First-principles data

We ran HSE on rhombohedral ZnPbTe2 (space group R3m) and found that its volume of the unit cell (hexagonal axes) is 399.5 Å³, its number of formula units Z is 3 and its volume per atom is 33.29 Å³.